Ba3SSe2 in C2/c
functional: PBEsol
min. optical phonon freq. at Γ (imag. as negative): 65.06 cm-1
orientationally averaged electronic relative permittivity ε_r,∞: 5.334
directionally averaged lattice thermal conductivity κ_L at 300 K: 3.905 W/m-K
orientation-averaged phonon thermal conductivity at 300 K for isotopically pure material: 3.935 W/m-K
zero-frequency electronic refractive index (directional average): 2.310

Sr4Al5Cd in Amm2
functional: PBEsol
min. optical phonon freq. at Γ (imag. as negative): 51.70 cm-1

YbGa2Al2 in I4/mmm, (100) face, 4.1 Å thick film
functional: r2SCAN
surface energy: 1.05 J m-2

Ba2Zr3S8 in C2/m, temp. 300 K
functional: r2SCAN+rVV10
median heat-carrier MFP: 45 nm
median velocity of the phonons responsible for heat conduction: 2.3 km s⁻¹
thermal-conductivity-weighted median phonon lifetime: 17 ps

C13H18N2OS in Cc
functional: r2SCAN+rVV10
effective mass of holes at 2° to the bc-plane normal: 2.0 m₀
m_h* (2° from c): 7.0 m₀
m_h* along b: 35 m₀

Sr3Ga in P63/m
functional: r2SCAN
ΔE_f: -0.24 eV atom⁻¹

Ni2Al9 in P21/c
functional: r2SCAN
remark: metallic, and in good metals electrons carry most of the heat
Pugh ratio (K/G): 1.85
v_l: 7.26 km s⁻¹
shear-wave speed c_s: 4.07 km s⁻¹
mean acoustic wave velocity: 4.53 km s⁻¹
Debye characteristic temperature: 548 K
lower limit of lattice thermal conductivity: 1.4 W/m-K

Ca4UON4 in I4/m
functional: r2SCAN
magnetization M: 0.00 μB/atom

RbScS2, (11-20)-oriented film, about 10 Å thick, with cesium in place of the outermost rubidium
functional: LDA
electron affinity χ: 2.69 eV

HgP2 in P-3m1
functional: r2SCAN+rVV10
pressure coefficient of the band gap dE_g/dP: -134 meV/GPa
calculated slope of E_g versus the natural logarithm of volume: 3.82 eV
calculated logarithmic volume derivative of the minimum direct bandgap: 2.14 eV
incompressibility K: 28.6 GPa

Ti3Sn7O20 in Cmmm, Cl atom occupying an O lattice site (Cl_{O}), Wyck. 8o, x/a = 0.2, y/b = 0, z/c = 0.3
functional: r2SCAN with HSE06 band edges
remark: further charges may be stable
zero-phonon line for hole capture in charge state 0: 3.16 eV
relaxation energy for hole capture in charge state 0: 0.69 eV
avg. phonon energy (h⁺ capture at q = 0): 80 meV
HR factor S, lower limit (h⁺ capture, charge state 0): 8.6
classical energy barrier for hole capture by multiphonon emission at charge 0: 2.21 eV
emission peak energy for radiative hole capture in charge state 0: 2.47 eV

Sr2ZrO4 in Pbam
functional: r2SCAN
Froehlich coupling parameter of the electron polaron: 2.95
polaronic binding energy of a conduction electron: 187 meV
polaron-renormalized electron effective mass: 1.5 m₀
hole Fröhlich parameter α_h: 5.57
average longitudinal optical (LO) phonon energy: 61 meV